Simulation summary

We ran r2SCAN on Ca$_2$ZnP$_2$ (P2$_1$/c) and found that its C46 is -0.8 GPa. When Co$_2$Cu$_2$In$_2$BiSb (P1) (P1 site ordering, fraction of unlike pairs = 50%) is calculated with optPBE-vdW (remark: doubtful: it includes the strain energy of another functional's geometry), the E$_{form}$ is 0.15 eV/atom. When WO$_3$ (P2$_1$/c) is calculated with r2SCAN, the frequency of the strongest IR mode is 107 cm⁻¹, the maximum IR mode intensity is 2184 km/mol, the sum of infrared (IR) band intensities is 9394 km/mol and the max. polar LO freq. is 1018 cm⁻¹. When amorphous Si82N12O6 at 2.374 g/cm³ is calculated with r2SCAN (remark: a learned potential made the glass), the static dielectric constant ε$_0$ is 17.268. When an AgCd$_2$GaS$_4$(100) slab (I$\bar{4}$2m) (8.6 Å thick film) is calculated with r2SCAN, the surface electron affinity is 4.72 eV. We ran r2SCAN with HSE06 band edges on interstitial O in CaAg2O4 (I41/a) (in equilibrium with the phases into which the crystal would decompose) and found that its formation energy E$_f$ of the defect with charge +1 for a Fermi level at the top of the valence band is 1.10 eV and its formation energy E$_f$ of the defect with charge 0 for a Fermi level at the top of the valence band is 1.98 eV. We ran PBEsol on AuAg$_2$Zn (I4/mmm) and found that its density of states within about 0.2 eV of the Fermi energy is 0.274 states/eV per atom, its mean Fermi velocity ⟨v$_F$⟩ is 12.67 10⁵ m/s, its Voigt–Reuss–Hill shear modulus is 21.59 GPa, its VRH Young's modulus is 61.38 GPa, its C11 is 140.7 GPa and its C12 is 135.4 GPa. When Cr$_2$Pd$_8$Ge (Immm) is calculated with r2SCAN, the magnetic moment per atom is 0.00 μB per atom. We ran MACE-MPA-0 (machine-learned potential) on Ba2CuO2ClBr (I4mm) and found that its V/N is 22.4 Å^3/atom. When Sn2Pt2S4Te3Se (Cm) is calculated with r2SCAN+D3(BJ), the volumetric mass density is 6.722 g cm⁻³, the average nearest-neighbor distance is 2.515 angstrom, the a-axis lattice constant is 12.16 angstrom, the cell parameter along the b axis is 7.620 angstrom, the c-axis length is 8.478 angstrom and the lattice angle β of the conventional cell is 130.0 degrees. We ran PET-OMAD-S (machine-learned potential) on wurtzite AlN (P6$_3$mc) ((11$\bar{2}$0) in-plane biaxial strain of -0.75%) and found that its energy relative to the unstrained structure is 1.524 meV/atom and its mean in-plane stress σ$_∥$ (positive = tensile) is -3.021 GPa. We ran HSE06 on lanthanum iridium chloride (La6IrCl11) (C2/m) and found that its calculated electronic band gap is 1.32 eV. We ran r2SCAN shifted to the HSE06 gap with spin–orbit coupling on PbGe$_4$O$_9$ (P321) and found that its energy at which direct absorption first reaches 1 per micrometre is 4.89 eV, its calculated energy difference ΔE (absorption onset minus band gap) is 0.15 eV, its energy at which direct absorption first reaches 10 per micrometre is 5.22 eV, its α$_{dir}$(589 nm) is 0.00 per μm and its ideal PCE at 0.5 μm absorber thickness (direct transitions only) is 0.0 %. When Pna2$_1$ BeSiN$_2$(010)/R$\bar{3}$c AlF$_3$(01$\bar{1}$2) is calculated with r2SCAN+rVV10 with HSE06 band edges, the valence band offset ΔE$_v$ (positive if lower in AlF$_3$) is 3.41 eV and the conduction band offset ΔE$_c$ (positive if lower in AlF$_3$) is -0.832 eV. When CdHg2ZnTeS3 (Amm2) (+4.5% shear strain between [010] and [001]) is calculated with PBEsol (remark: without LO-TO splitting), the maximum zone-center phonon frequency (no LO-TO splitting) is 288 cm⁻¹. We ran r2SCAN on Cs$_3$LaSb$_2$O$_6$ (P$\bar{3}$m1) and found that its mean Cs Bader volume is 35.0 Å³, its mean La Bader volume is 18.8 Å³, its mean Sb Bader volume is 28.9 Å³ and its mean O Bader volume is 16.8 Å³.